AlCu4La2Si3 [No. 115] by r²SCAN => elastic tensor component C11 198 GPa, elastic tensor component C12 44.1 GPa, elastic tensor component C13 82.4 GPa, elastic tensor component C33 157 GPa, elastic tensor component C44 86.6 GPa, elastic tensor component C66 61.0 GPa
F4HKOTe [No. 4] by r²SCAN => elastic tensor component C46 -0.9 GPa
anti-ThCr2Si2-type BiEr2O2 [No. 139] by r²SCAN => elastic tensor component C11 156 GPa, elastic tensor component C12 77.5 GPa, elastic tensor component C13 37.0 GPa, elastic tensor component C33 126 GPa, elastic tensor component C44 23.4 GPa, elastic tensor component C66 66.9 GPa
Heusler AlAu2Sc by r²SCAN => elastic tensor component C11 149 GPa, elastic tensor component C12 119 GPa, elastic tensor component C44 29.0 GPa
CoO6SbZr [No. 102] by r2SCAN+U and HSE06 => elastic tensor component C11 267 GPa, elastic tensor component C12 172 GPa, elastic tensor component C13 152 GPa, elastic tensor component C33 395 GPa, elastic tensor component C44 96.0 GPa, elastic tensor component C66 191 GPa
MgO6Rh2Sn [No. 146] by r²SCAN => elastic tensor component C11 331 GPa, elastic tensor component C12 158 GPa, elastic tensor component C13 156 GPa, elastic tensor component C33 254 GPa, elastic tensor component C44 119 GPa, elastic tensor component C14 -17.5 GPa
GeHfRh [No. 62] by r²SCAN => elastic tensor component C44 90.0 GPa, elastic tensor component C55 95.8 GPa, elastic tensor component C66 105 GPa
Ca4PNSe [Cmcm] by r²SCAN => elastic tensor component C44 36.9 GPa, elastic tensor component C55 60.7 GPa, elastic tensor component C66 37.9 GPa
N2O3Ti3 [No. 36] by r²SCAN => elastic tensor component C11 349 GPa, elastic tensor component C12 162 GPa, elastic tensor component C13 146 GPa, elastic tensor component C22 341 GPa, elastic tensor component C23 93.1 GPa, elastic tensor component C33 314 GPa
TiNb2Rh [P4mm] by r²SCAN => elastic tensor component C11 248 GPa, elastic tensor component C12 183 GPa, elastic tensor component C13 134 GPa, elastic tensor component C33 274 GPa, elastic tensor component C44 65.6 GPa, elastic tensor component C66 67.3 GPa
AuPd6Te [No. 225] by r²SCAN => elastic tensor component C11 183 GPa, elastic tensor component C12 152 GPa, elastic tensor component C44 54.4 GPa
Ga3Ti4V [No. 139] by r²SCAN => elastic tensor component C11 244 GPa, elastic tensor component C12 42.6 GPa, elastic tensor component C13 122 GPa, elastic tensor component C33 167 GPa, elastic tensor component C44 99.2 GPa, elastic tensor component C66 27.0 GPa
GeK4O4 [No. 14] by r²SCAN => elastic tensor component C46 -3.5 GPa
Ni5P4 [P63mc] by r²SCAN => elastic tensor component C11 323 GPa, elastic tensor component C12 121 GPa, elastic tensor component C13 129 GPa, elastic tensor component C33 275 GPa, elastic tensor component C44 77.1 GPa
BLaS3 [No. 11] by r²SCAN => elastic tensor component C46 -2.6 GPa
AcK2LaTe4 [No. 10] by r2SCAN+rVV10 => elastic tensor component C11 55.7 GPa, elastic tensor component C12 15.8 GPa, elastic tensor component C13 17.8 GPa, elastic tensor component C22 55.7 GPa, elastic tensor component C23 18.0 GPa, elastic tensor component C33 37.0 GPa
Cu2(CH4N2S)(CN)2 [No. 4] by r²SCAN => elastic tensor component C11 23.7 GPa, elastic tensor component C12 10.8 GPa, elastic tensor component C13 13.8 GPa, elastic tensor component C22 45.6 GPa, elastic tensor component C23 26.9 GPa, elastic tensor component C33 44.7 GPa
Ba2CdP2 [No. 36] by r2SCAN+rVV10 => elastic tensor component C44 22.3 GPa, elastic tensor component C55 32.9 GPa, elastic tensor component C66 32.1 GPa
O6Pt2Sr [No. 162] by r²SCAN => elastic tensor component C11 203 GPa, elastic tensor component C12 120 GPa, elastic tensor component C13 64.7 GPa, elastic tensor component C33 101 GPa, elastic tensor component C44 40.0 GPa, elastic tensor component C15 12.1 GPa
AgN2NaO4 [No. 43] by r²SCAN => elastic tensor component C11 21.9 GPa, elastic tensor component C12 22.0 GPa, elastic tensor component C13 15.0 GPa, elastic tensor component C22 52.7 GPa, elastic tensor component C23 20.3 GPa, elastic tensor component C33 92.8 GPa
AuCl4Rb [No. 15] by r2SCAN+rVV10 => elastic tensor component C44 11.5 GPa, elastic tensor component C55 5.5 GPa, elastic tensor component C66 4.7 GPa, elastic tensor component C15 1.6 GPa, elastic tensor component C25 1.1 GPa, elastic tensor component C35 -1.3 GPa
LaRh4Si4Y [No. 123] by r²SCAN => elastic tensor component C11 255 GPa, elastic tensor component C12 119 GPa, elastic tensor component C13 92.0 GPa, elastic tensor component C33 184 GPa, elastic tensor component C44 98.4 GPa, elastic tensor component C66 128 GPa
AgMnO2 [No. 12] by r2SCAN+U => elastic tensor component C11 136 GPa, elastic tensor component C12 57.8 GPa, elastic tensor component C13 72.3 GPa, elastic tensor component C22 278 GPa, elastic tensor component C23 87.8 GPa, elastic tensor component C33 358 GPa
CaCo2Ga5 [No. 71] by r²SCAN => elastic tensor component C11 116 GPa, elastic tensor component C12 56.7 GPa, elastic tensor component C13 41.7 GPa, elastic tensor component C22 140 GPa, elastic tensor component C23 74.1 GPa, elastic tensor component C33 133 GPa